Calculated properties

1. CdLiMgScTe4 (space group C2, No. 5): PET-OMat-S (machine-learned potential) cell volume V (Z = 2) 556.3 Å³
2. Ag2Ir3Pt (space group P4mm, No. 99): LDA unit-cell volume (Z = 1) 88.47 Å³
3. HgTe2Zn (space group P3m1, No. 156): PBEsol volume of the unit cell 124.7 Å³, number of atoms in the cell 4, volume per atom 31.19 Å³
4. Ce2Cs3Te6Tl (space group C2/m, No. 12): r2SCAN+rVV10 unit cell volume (24 atoms) 999.8 Å³, volume per atom 41.66 Å³
5. Li8O10Sb2 (space group P-1, No. 2): r2SCAN unit cell volume (20 atoms) 192.8 Å³, volume per atom 9.640 Å³
6. Al5Cu4Ni (space group C2/m, No. 12): PBEsol unit cell volume 267.9 Å³, number of atoms in the cell 20
7. Au3O3Y (space group P6_3/mmc, No. 194): r2SCAN unit-cell volume (Z = 2) 228.1 Å³, volume per atom 16.29 Å³
8. Ta3ZrN4 (space group P-6m2): r2SCAN volume of the unit cell 88.82 Å³, number of formula units Z 1
9. NbPd8Pt2Ta (space group C2/m, No. 12): r2SCAN cell volume 366.5 Å³, number of atoms in the cell 24
10. Ba2NbO6Ru (space group I4/mmm, No. 139): PET-OMat-S (machine-learned potential) cell volume V (Z = 2) 274.6 Å³
11. As8CdZn (space group P-1, No. 2): BEEF-vdW unit cell volume 246.9 Å³, number of atoms in the cell 10, volume per atom 24.69 Å³
12. TiO2-II (space group Pbcn): PBE cell volume 126.1 Å³, number of formula units Z 4, volume per atom 10.50 Å³